Simulation summary

| crystal | space group | case | method | remark | result |
|---|---|---|---|---|---|
| La2PdPtP2 | P-6m2 | - | r2SCAN meta-GGA | - | B0 116 GPa |
| tetragonal LaPd4P2 | P4_2/mnm | - | r2SCAN meta-GGA | - | interband ε2 at 3 eV 10; interband ε2 at 5 eV 7.0 |
| fcc Al(111)/columbite MgNb2O6(010) junction | - | - | r2SCAN+rVV10 | this method failed a lab check: work of separation | interfacial work of separation 1.08 J m-2 |
| zinc-blende calcium telluride | - | 1.5 GPa | r2SCAN meta-GGA | - | mean electronic dielectric constant ε∞ 3.990; long-wavelength index of refraction (isotropic average) 1.998; linear birefringence (e-ray index minus o-ray index) 0.000 |
| tetragonal Na2YGaS4 | I-4 | - | DFT (PBEsol) | doubtful: it relaxed to a cell whose proportions differ from the given one's by over 8% | lowest optical phonon frequency at Γ (imaginary shown as negative) 86.66 cm^-1; mean electronic dielectric constant ε∞ 4.419; long-wavelength index of refraction (isotropic average) 2.102; linear birefringence (e-ray index minus o-ray index) -0.032 |
| Pt3S2Se4 | - | Cl_{Se} (site 1 of 2) in a sheet, substituted fraction x = 1/12 | DFT (PBEsol) | doubtful | work function 4.89 eV |
| trigonal Y6Ge3S14 | P3 | free holes | HSE06+SOC | The holes are so heavy that they may hop rather than move in bands, which the calculation assumes | thermopower S with 1e+18 carriers/cm³ at 300 K 738 μV/K; thermopower S with 1e+19 carriers/cm³ at 300 K 539 μV/K; thermopower S with 1e+20 carriers/cm³ at 300 K 340 μV/K; thermopower S with 1e+21 carriers/cm³ at 300 K 131 μV/K |
| orthorhombic NbCuGa(013) surface | Amm2 | - | r2SCAN meta-GGA | - | surface energy σ 2.02 J m-2 |
| monoclinic GaSi3 | C2/m | - | r2SCAN meta-GGA | - | density 3.17 g/cm^3; formation energy ΔEcp relative to the most competing phases 30 meV per atom; cohesive energy 4.18 eV atom⁻¹; total DOS at the Fermi energy 0.10 per eV per atom |
| orthorhombic Y2InSn | Amm2 | - | PET-OMAD-S (machine-learned potential) | - | B0 63 GPa |
| Sc2ZnGa5 | Pbam | - | r2SCAN meta-GGA | - | E_f -0.52 eV atom⁻¹ |
| monoclinic Y2Pd3Au4 | C2/m | - | r2SCAN meta-GGA | - | product of resistivity and electron mean free path along the least favourable axis 20.5 ×10⁻¹⁶ Ω m² |